First-principles data

Mg<sub>2</sub>BiN [Imma]
functional: r2SCAN+rVV10
unit cell volume (16 atoms): 290.6 Å³

ZrAl3-type MnPd<sub>3</sub>
functional: DFT (PBE)
unit cell volume: 241.3 Å³
number of formula units Z: 4
volume per atom: 15.08 Å³